Calculated properties

Within DFT-PBEsol, Sr4Te3O [Pm-3m] is found to have a θD from the mean sound velocity of 235.1 K.